Ga2OF4 in P21/c, temperature: 300 / Boltzmann equation in PET-MAD, on a structure that the potential relaxed and DFT didn't / share of the lattice thermal conductivity that is tunnelling between modes at 300 K by the Boltzmann equation in a learned potential 12.00 % / share of the heat-carrying phonons' scattering that is by four-phonon collisions at 300 K by the Boltzmann equation in a learned potential 8.0 % / free path beyond which half of the heat is carried at 300 K by the Boltzmann equation in a learned potential 21.0 nm / lattice thermal conductivity along a at 300 K by the Boltzmann equation in a learned potential 3.56 W/(m K) / lattice thermal conductivity along b at 300 K by the Boltzmann equation in a learned potential 4.97 W/(m K) / lattice thermal conductivity along c at 300 K by the Boltzmann equation in a learned potential 5.45 W/(m K)
LiScSn3O8 in P63mc, temperature: 300 / Boltzmann equation in PET-MAD, on a structure that the potential relaxed and DFT didn't / share of the lattice thermal conductivity that is tunnelling between modes at 300 K by the Boltzmann equation in a learned potential 2.51 % / share of the heat-carrying phonons' scattering that is by four-phonon collisions at 300 K by the Boltzmann equation in a learned potential 2.5 % / free path beyond which half of the heat is carried at 300 K by the Boltzmann equation in a learned potential 96.5 nm / lattice thermal conductivity along a at 300 K by the Boltzmann equation in a learned potential 15.27 W/(m K) / lattice thermal conductivity along b at 300 K by the Boltzmann equation in a learned potential 15.27 W/(m K) / lattice thermal conductivity along c at 300 K by the Boltzmann equation in a learned potential 9.52 W/(m K)
lithium iron(III) oxide in R-3m, temperature: 300, grain: 20 / Boltzmann equation in PET-OMat, on a structure that the potential relaxed and DFT didn't / share of the lattice thermal conductivity that is tunnelling between modes at 300 K by the Boltzmann equation in a learned potential 6.00 % / share of the heat-carrying phonons' scattering that is by four-phonon collisions at 300 K by the Boltzmann equation in a learned potential 16.3 % / free path beyond which half of the heat is carried at 300 K by the Boltzmann equation in a learned potential 10.4 nm / lattice thermal conductivity along a at 300 K by the Boltzmann equation in a learned potential 8.15 W/(m K) / lattice thermal conductivity along b at 300 K by the Boltzmann equation in a learned potential 8.15 W/(m K) / lattice thermal conductivity along c at 300 K by the Boltzmann equation in a learned potential 3.58 W/(m K)